Computed values

We ran LDA on ordered Sn0.25Ge0.125Si0.625 [Cm, no. 8] and found that its unit cell volume is 364.2 Å³ and its number of atoms in the cell is 16.